Calculated properties

1. tetragonal ZrCO₄ [I4₁/amd]: vdW-DF unit cell volume (Z = 4) 238.3 Å³, volume per atom 9.929 Å³
2. orthorhombic lithium vanadium oxide (LiV₃O₆) [Pnnm]: r²SCAN unit-cell volume (20 atoms) 184.8 Å³, volume per atom 9.240 Å³
3. cubic intermetallic LiMgAuIn [F4̄3m]: r²SCAN volume of the unit cell 284.8 Å³, number of atoms in the cell 16
4. monoclinic fergusonite NbLuO₄: MACE-MPA-0 (machine-learned potential) unit cell volume 291.7 Å³, number of formula units Z 4
5. Sc11ThN12 [P4/mmm]: r²SCAN conventional cell volume 289.4 Å³, number of formula units Z 1
6. orthorhombic intermetallic YLuNi₂In₄ [Amm2]: GGA-PBEsol conventional cell volume 315.6 Å³, number of atoms in the cell 16
7. CaYPd6B [F-43m]: r²SCAN unit cell volume 574.2 Å³, number of atoms in the cell 36
8. monoclinic intermetallic Mo₂Pd₈Cu [C2/m]: r²SCAN cell volume (22 atoms) 323.0 Å³